DFT results

Ni2InSn (P-6m2); r²SCAN+rVV10; density of states within about 0.4 eV of the Fermi energy: 0.478 states/eV per atom
Pd₂V₃ (I4/mmm); GGA-PBEsol; density of states within about 0.4 eV of the Fermi energy: 0.884 states/eV per atom
NbSi (P213); DFT-LDA; density of states within about 0.4 eV of the Fermi energy: 0.522 states/eV per atom
Al₂GaLa₂Si₃ (Pm); optB88-vdW; density of states within about 0.4 eV of the Fermi energy: 0.443 states/eV per atom
Cu₅PtCo₂ (Cmmm), ruthenium replacing cobalt (next to 2 Co and 10 Cu), 1-in-8 replacement; DFT-LDA; density of states within about 0.4 eV of the Fermi energy: 0.972 states/eV per atom; DOS spin polarization near EF: -56.77 %; largest local spin magnetic moment μ_spin: 1.564 Bohr magnetons
In₈Au₅Sb₂ (Cm); r²SCAN; density of states within about 0.4 eV of the Fermi energy: 0.316 states/eV per atom
W₂O₅ (C2/c), -3% equibiaxial strain in (001); AM05; density of states within about 0.4 eV of the Fermi energy: 0.292 states/eV per atom; E_strained − E_unstrained: 20.73 meV per atom; average in-plane stress (tensile positive): -9.042 GPa
Au₂Ca₂AsSb (P3m1), neutral missing antimony atom, 24-atom simulation cell; vdW-DF-cx; density of states within about 0.4 eV of the Fermi energy: 0.129 states/eV per atom
SnZrNb2S8 (P3m1), neutral S-on-Sn antisite, 48-atom cell; HSE06+D3(BJ); density of states within about 0.4 eV of the Fermi energy: 0.289 states/eV per atom
In₃Y₉O₂ (P-3m1), neutral missing yttrium atom (14-fold site), 28-atom simulation cell; GGA-PBEsol; density of states within about 0.4 eV of the Fermi energy: 0.784 states/eV per atom
Ga₆N₅Sb (Pm); r²SCAN+SOC; density of states within about 0.4 eV of the Fermi energy: 0.102 states/eV per atom
Sn₅InY₈ (I-4); r²SCAN+SOC; density of states within about 0.4 eV of the Fermi energy: 0.472 states/eV per atom